First-principles data

Q: What does rev-vdW-DF2 give for ZnAs2F12 in No. 2 (at 6 GPa)?
A: The me* is 0.72 m_0.

Q: What does r²SCAN+rVV10 give for Cs2SrThSe4 in P2/m?
A: The me* is 0.66 m_0.

Q: What does r2SCAN give for ScAlTe3 in Pmm2 (2 + 2 superlattice)?
A: The me* is 2.62 m_0.

Q: What does r2SCAN give for ZrNbO4F in No. 17?
A: The me* is 1.80 m_0.

Q: What does r²SCAN+rVV10 give for C10H7Br2NO3S in No. 2?
A: The me* is 6.50 m_0.

Q: What does r²SCAN+rVV10 give for NaZnPSe4 in No. 82?
A: The me* is 1.90 m_0.

Q: What does r2SCAN give for Ag2Al2SnS6 in No. 12?
A: The me* is 0.54 m_0.

Task: estimate the r²SCAN+rVV10 result for Sc2I2Cl in No. 12.
Answer: me* 2.50 m_0

Q: What does r2SCAN give for Ba2SrMgS4 in No. 10?
A: The me* is 0.46 m_0.

Task: estimate the r²SCAN+rVV10 result for YPTeS3 in No. 2.
Answer: me* 0.81 m_0

Task: estimate the r2SCAN result for Cs5AuO2Te in No. 123 (+0.75% uniaxial strain along [001]) (remark: doubtful).
Answer: me* 1.04 m_0

Q: What does r²SCAN+rVV10 give for SrSn4Se6 in No. 1?
A: The me* is 0.39 m_0.

Task: estimate the r2SCAN result for CsB3S5 in P1 (-1.5% uniaxial strain along [100]).
Answer: me* 1.08 m_0

Q: What does PBEsol give for CdIn4P4Se in No. 160?
A: The me* is 0.04 m_0.

Task: estimate the r2SCAN result for AlOF in No. 62.
Answer: me* 0.47 m_0

Task: estimate the r²SCAN+rVV10 result for InSeF in No. 12.
Answer: me* 0.25 m_0

Q: What does r²SCAN+rVV10 give for Cs3La2TbSe6 in No. 12?
A: The me* is 0.54 m_0.

Q: What does r²SCAN+U+rVV10 give for Rb3Mo2Cl9 in No. 194?
A: The me* is 3.20 m_0.

Task: estimate the r2SCAN result for KCaAlH6 in No. 149.
Answer: me* 0.57 m_0

Task: estimate the r²SCAN+D3(BJ) result for Sr2OPo in No. 129.
Answer: me* 0.34 m_0

Q: What does r2SCAN give for Ba2SrIn2As4 in No. 12?
A: The me* is 0.25 m_0.

Q: What does optB88-vdW give for NaAgGa2Te4 in I-4?
A: The me* is 0.09 m_0.

Task: estimate the r²SCAN+U result for MgMn3CrO8 in No. 8.
Answer: me* 2.60 m_0

Task: estimate the PBEsol result for ScGa2N3 in No. 38 (on the lattice of ScAl2N3).
Answer: me* 0.18 m_0